Simulation summary

compound & symmetry & method & remark & result \\
\hline
Na2HoYS4 & P2/m & r²SCAN & 4f levels left out & E_hull 0.0 meV per atom; ρ_calc 3.95 g/cc \\
NpLi2NaBr8 & P-1 & r²SCAN+U & - & E_hull 105 meV per atom; ρ_calc 4.01 g/cc \\
CrP4O11 & P-1 & r²SCAN+U & - & E_hull 67 meV per atom; ρ_calc 2.78 g/cc \\
Ra2NiNpO6 & Fm-3m & r²SCAN+U & - & E_hull 0.0 meV per atom; ρ_calc 9.38 g/cc; formation enthalpy with spin-orbit coupling -2.903 eV/atom \\
ScNaFr2Br6 & Fm-3m & r²SCAN+rVV10 & - & E_hull 0.0 meV per atom; ρ_calc 4.90 g/cc; formation enthalpy with spin-orbit coupling -2.012 eV/atom \\
MnY4OSe6 & P63mc & r²SCAN & - & E_hull 62 meV per atom; crystal binding energy relative to isolated atoms 5.32 eV/atom; ρ_calc 5.71 g/cc \\
LiAcC2O6 & C2/c & r²SCAN & - & E_hull 0.0 meV per atom; crystal binding energy relative to isolated atoms 6.11 eV/atom; ρ_calc 4.89 g/cc; formation enthalpy with spin-orbit coupling -2.366 eV/atom \\
TaMnBa4O8 & Cmmm & r²SCAN+U & - & E_hull 0.0 meV per atom; ρ_calc 6.82 g/cc; formation enthalpy with spin-orbit coupling -3.055 eV/atom \\
C11H12Au2Cl8N2 & Ima2 & r²SCAN+rVV10 & - & E_hull 187 meV per atom; crystal binding energy relative to isolated atoms 4.26 eV/atom; ρ_calc 2.85 g/cc; formation enthalpy with spin-orbit coupling -0.243 eV/atom \\
Li2PbI4 & C2/m & r²SCAN+rVV10 & - & E_hull 27 meV per atom; crystal binding energy relative to isolated atoms 2.80 eV/atom; ρ_calc 4.97 g/cc; formation enthalpy with spin-orbit coupling -1.020 eV/atom \\
CoCr3P4O16 & Pm & r²SCAN+U & - & E_hull 34 meV per atom; ρ_calc 3.81 g/cc \\
LiSr3BiO6 & C2/c & r²SCAN & - & E_hull 0.0 meV per atom; crystal binding energy relative to isolated atoms 4.74 eV/atom; ρ_calc 5.84 g/cc; formation enthalpy with spin-orbit coupling -2.312 eV/atom \\